With r²SCAN+U+rVV10, we obtain for Fe2NaRbCl8 [C2/m] a nearest-neighbour Fe–Cl distance of 2.19 Å, a nearest-neighbour Na–Cl distance of 2.72 Å and a nearest-neighbour Rb–Cl distance of 3.28 Å.

Calculations on TiRb2BrCl5 [I4mm] (uniaxial [110] strain of +0.75%) with DFT-HSE06 yield a calculated band gap of 3.16 eV.

Calculations on Ba2SnO4(001) grown on SiC(110) [F-43m] with r²SCAN+rVV10 with HSE06 band edges yield an Ev(Ba2SnO4) - Ev(SiC) of -2.25 eV and an Ec(Ba2SnO4) - Ec(SiC) of -0.0499 eV.

Experimentally, Si (Fd-3m) has a refractive index of 3.42 (mid-infrared). Experimentally, Si (diamond, Fd-3m) has an electronic permittivity of 11.7 (300 K). Calculations on ST12 Si with DFT-r2SCAN yield an ε∞ (isotropic average) of 19.02 and a long-wavelength refractive index n∞ averaged over polarisation directions of 4.361.

With r²SCAN+D3(BJ), we obtain for Bi6S2Se2Te5 [C2/m] a lowest optical-branch frequency at the BZ center (negative for an imaginary mode) of 35.02 cm⁻¹.

Calculations on Hf4SnGeN2 [P-6m2] with DFT-r2SCAN yield a small-sphere absorption in water over the 400–700 nm range of 14 μm²/μm³ and a small-sphere absorption in water over the 700–1350 nm range of 5.5 μm²/μm³.

With DFT-r2SCAN, we obtain for Co2LaGeN [Cmcm] an elastic stiffness constant C44 of 64.4 GPa, an elastic stiffness constant C55 of 93.3 GPa and an elastic stiffness constant C66 of 81.0 GPa.

Calculations on a chlorine atom occupying an oxygen lattice site next to a carbon atom occupying an oxygen lattice site in monoclinic ZrO2 [P21/c] with DFT-r2SCAN (remark: the host may rearrange around C_O–Cl_O(+7); C_O–Cl_O(+7) may not be converged; a level of C_O–Cl_O may be missing) yield a (4+/7+) thermodynamic transition level above the valence band edge of 1.66 eV.